Within rev-vdW-DF2, alpha-N (space group Pa-3) is found to have an energy per atom referenced to the P63/mmc structure of -8.83 meV/atom. Electrons in the conduction band of calcite-type InBO₃ (space group R3̄c, rhombohedral) was studied in r²SCAN+SOC, where its S (600 K, doping 1e+18 cm⁻³) equals -483 μV/K, its S (600 K, doping 1e+19 cm⁻³) equals -288 μV/K and its S (600 K, doping 1e+20 cm⁻³) equals -116 μV/K. C₁₀H₂₄Cl₃CuN (space group P1̄, triclinic) was studied in r²SCAN+rVV10 shifted to the HSE06 gap, where its direct absorption onset at α = 1 μm⁻¹ equals 3.14 eV, its computed excess of the optical onset over the energy gap equals 0.34 eV, its direct absorption onset at α = 10 μm⁻¹ equals 3.16 eV, its direct optical absorption coefficient α at λ = 589 nm equals 0.00 per μm and its maximum theoretical PV efficiency for a 0.5-micrometer-thick absorber (direct absorption only) equals 2.2 %. intermetallic Ti₃Zn₂Ga (space group P4/mmm, tetragonal) was studied in DFT (r2SCAN), where its phonon-limited basal-plane resistivity at 300 K equals 23.68 micro-ohm cm, its phonon-limited resistivity along the c axis at 300 K equals 43.40 micro-ohm cm, its λ equals 0.481 and its electron mean free path (EMFP) at 300 K equals 4.234 nm.